Simulation summary

[r2SCAN+rVV10] potassium tetraselenotungstate (K2WSe4) in Pnma, orthorhombic, (102)-oriented surface: surface formation energy = 0.2 J/m^2
[r2SCAN+U+rVV10] RbCu2NiCl8 in P-3, trigonal: spontaneous magnetization = 0.043 T, spin polarization at E_F = -100 %
[r2SCAN meta-GGA] La3Au4Ge4 in C2/m: La 5d projected DOS at the Fermi level (states/eV per La atom) = 0.57, La 4f projected DOS at the Fermi level (states/eV per La atom) = 0.066, Au 5d projected DOS at the Fermi level (states/eV per Au atom) = 0.084, Ge 4s projected DOS at the Fermi level (states/eV per Ge atom) = 0.016, Ge 4p projected DOS at the Fermi level (states/eV per Ge atom) = 0.24
[r2SCAN meta-GGA] Sr2MgAg2 in P4/mbm: average net Bader charge per Sr atom = 1.29 e, average net Bader charge per Mg atom = 0.37 e, average net Bader charge per Ag atom = -1.48 e
[DFT-LDA] Co2PdPtNi5 in Cm, monoclinic: net magnetic moment μ = 0.8 Bohr magnetons per atom
[r2SCAN+rVV10] amorphous Ge18As5Te40S37 (remark: a learned potential made the glass; the alloy has partly unmixed): ⟨Z*⟩ of As = 1.84 e, ⟨Z*⟩ of Ge = 2.76 e, ⟨Z*⟩ of S = -1.64 e, ⟨Z*⟩ of Te = 0.05 e
[r2SCAN+rVV10 shifted to the HSE06 gap] YAgSnTe3 in Cmcm, orthorhombic: n(0) = 3.74, electronic contribution to the dielectric constant = 14.0, refractive index at a wavelength of 589 nm = 5.24, zero-frequency electronic birefringence Δn(0) = 0.307, double refraction for 589 nm light = 0.807, optical absorption edge at 1 μm⁻¹ (direct transitions only) = 1.63 eV
[DFT (PBEsol)] Ti12Cu3Ni in I4/mmm, tetragonal, +2% axial strain in the [110] direction: atomic volume = 15 Å³ per atom